Computed values

YCu<sub>3</sub>O<sub>6</sub> [C2/c, #15]
functional: r²SCAN
magnetic moment: 0.00 μB/formula unit

CdNi<sub>2</sub>F<sub>8</sub> [I422, #97]
functional: PBE+U
remark: another spin order may be lower
magnetic moment: 2.00 μB/formula unit

T′-Pr2CuO4 [I4/mmm]
functional: r²SCAN
remark: 4f moments left out
magnetic moment: 0.00 μB/formula unit

Hf4TcZn3 [P4/mmm, no. 123]
functional: r²SCAN
magnetic moment: 0.00 μB/formula unit

TiSi<sub>2</sub>O<sub>6</sub> [Pbcn, #60]
functional: r²SCAN
magnetic moment: 0.00 μB/formula unit

NaNpCO<sub>5</sub> [Pmn2<sub>1</sub>, #31]
functional: LDA+U
magnetic moment: 2.0 μB/formula unit

SmSF [P4/nmm]
functional: HSE
remark: other calculations of this phase find no net moment
magnetic moment: 5.00 μB/formula unit

In<sub>2</sub>MnHgF<sub>6</sub> [Fm-3m, #225]
functional: PBEsol+U
remark: another spin order may be lower
magnetic moment: 5.0 μB/formula unit

Ru<sub>3</sub>Ir<sub>2</sub>Co [P-3m1, #164]
functional: GGA-PBE
remark: another spin order may be lower
magnetic moment: 1.26 μB/formula unit

FeIn2Te4 [I-42m]
functional: r2SCAN+rVV10
magnetic moment: 0.00 μB/formula unit

PtSn<sub>2</sub> [Pnnm, #58]
functional: r²SCAN
magnetic moment: 0.00 μB/formula unit

La2ZnSiO6 [R-3]
functional: PBE0
magnetic moment: 0.00 μB/formula unit

Nb<sub>4</sub>Fe<sub>3</sub>CoSb<sub>4</sub> [P-43m, #215]
functional: r²SCAN
remark: the magnetic order is undecided
magnetic moment: 0.38 μB/formula unit

Ni<sub>17</sub>Ga<sub>6</sub>O<sub>26</sub> [P1, #1]
functional: r2SCAN+U
magnetic moment: 6.00 μB/formula unit

cubic perovskite strontium ferrate(IV)
functional: LDA (VWN)
magnetic moment: 3.43 μB/formula unit

NaAsS<sub>2</sub> [P2<sub>1</sub>/c, #14]
functional: r²SCAN
magnetic moment: 0.00 μB/formula unit

Mn<sub>5</sub>Fe [Cmmm, #65]
functional: r²SCAN
magnetic moment: 0.00 μB/formula unit

Co<sub>4</sub>NiCu<sub>3</sub> [R-3m, #166]
functional: MS1
remark: another spin order may be lower
magnetic moment: 7.38 μB/formula unit

TiVN<sub>2</sub> [P4/mmm, #123]
functional: r²SCAN
magnetic moment: 0.00 μB/formula unit

CsAgBr<sub>3</sub> [I4/mcm, #140]
functional: r²SCAN
magnetic moment: 0.00 μB/formula unit

Co<sub>2</sub>Fe<sub>2</sub>O<sub>3</sub>N [Cmm2, #35]
functional: r²SCAN
magnetic moment: 0.00 μB/formula unit

SmPt2Zn2 [P4/mmm, no. 123]
functional: PBEsol+SOC
remark: another spin order may be lower
magnetic moment: 5.72 μB/formula unit

Y<sub>2</sub>Pt<sub>2</sub>Tl [P4/mbm, #127]
functional: r²SCAN
magnetic moment: 0.00 μB/formula unit

EuBr<sub>2</sub>F [P6<sub>3</sub>/mmc, #194]
functional: r2SCAN+rVV10
magnetic moment: 6.02 μB/formula unit